DFT results

[r2SCAN] Cr5MnSi2 (space group P-4m2): nearest neighbours (Cr–Cr) = 2.25 Å, nearest neighbours (Cr–Mn) = 2.27 Å, nearest neighbours (Mn–Si) = 2.52 Å
[r2SCAN+U shifted to the HSE06 gap] CeCrTiO₆ (space group P4₂nm): refractive index at 589 nm (across c) = 3.33, refractive index at 589 nm (along c) = 2.56
[r2SCAN+rVV10] AlGaTe₂ (space group Cm) (remark: doubtful: it includes the strain energy of another functional's geometry): energy of mixing from GaTe and AlTe in the C2/m structure = -12.47 meV/atom
[HSE06] Ag₂ZnAsSeS₃ (space group Cm), Cm site ordering, fraction of unlike pairs = 50% (remark: doubtful: the cells may differ in a second way, such as a distortion that only some of them made, so their differences needn't come from the stated change): calculated band gap = 0.5 eV
[r2SCAN with HSE06 band edges] Zn₃SeS₂ (space group Cc), S on the Se site (SSe), defect formation energy minimized over growth conditions: formation energy with Fermi level at valence band top (charge 0) = 0.04 eV
[r2SCAN] YPt₅Al₂ (space group I4/mmm): volume = 16 Å³ per atom
[r2SCAN+rVV10] MgHg4Te5 (space group I-4m2): field gradient Vzz (Mg) = 0.22 ×10²¹ V/m², field gradient's asymmetry (Mg) = 0.00, quadrupole coupling size (Mg) = 1.07 MHz, highest NQR line (Mg) = 0.321 MHz
[r2SCAN+U] Ba3MnNb2O9 (space group P-3m1), at 300 K: median free path (heat carriers) = 10 nm, median speed (heat carriers) = 2.7 km/s, median lifetime (heat carriers) = 4.6 ps
[r2SCAN] LaYS₂ (space group P4/mmm): states at the Fermi level = 0.54 per eV per atom
[r2SCAN+rVV10] NiMo3Te3 (space group P21/m): volume = 24 Å³ per atom
[r2SCAN] Y3NiAl3Si2 (space group P-62m): formation energy = -0.8 eV per atom
[r2SCAN+rVV10 and r2SCAN] CdS (space group P63mc) (remark: signs depend on the cell's orientation): piezoelectric strain coefficient (d15) = -15.1 pC/N, piezoelectric strain coefficient (d31) = -4.8 pC/N, piezoelectric strain coefficient (d33) = 9.6 pC/N
[r2SCAN] MgSc2Ti (space group P4/mmm) (remark: without LO-TO splitting): highest zone-center phonon = 264 cm⁻¹
[r2SCAN+U+rVV10] SrCu₂O₃ (space group Cmmm): shear modulus = 52 GPa, Young's modulus = 136 GPa
[PET-MAD-S 1.6 (machine-learned potential)] Sc₂SiTe (space group R3̄m), (101̄0)-oriented surface, t_film = 3.4 Å: surface energy = 1.3 J/m²
[r2SCAN+U] Ba₂AlCr₂F₁₁ (space group P3₂): energy above hull = 31 meV/atom, density = 4.55 g/cm³
[r2SCAN] Pd₆Cu₂Sb (space group C2/m): permittivity at 633 nm (ε1) = -9.9, permittivity at 633 nm (ε2) = 16
[HSE06] SrCo₂F₆ (space group P3̄1m): sizes of the largest moments within atomic spheres (Co) = 2.66 μB
[r2SCAN] Sc3AgGa2 (space group P-3m1): volume = 19 Å³ per atom
[r2SCAN] Sc₇Bi (space group Fm3̄m): permittivity at 633 nm (ε1) = -3.9, permittivity at 633 nm (ε2) = 16
[r2SCAN] double perovskite Ba₂TmSbO₆: electrons per atom (filled shells, Sb 5p) = 1.1, band centre from the valence band top (filled shells, Sb 5p) = -4.08 eV, electrons per atom (filled shells, O 2p) = 5.1, band centre from the valence band top (filled shells, O 2p) = -1.69 eV
[r2SCAN+rVV10] D03-ordered triiron aluminide (111)/trigonal platinum disulfide (0001) interface (remark: this method failed a lab check: work of separation): work of separation = 1.97 J/m²
[r2SCAN] Ca2PdPt3Si4 (space group P-4m2): states at the Fermi level = 0.41 per eV per atom
[r2SCAN+rVV10] Fm-3m CoSi2(111) on I-42m Cu2CdSnTe4(001) (remark: this method failed a lab check: work of separation): work of separation = 0.89 J/m²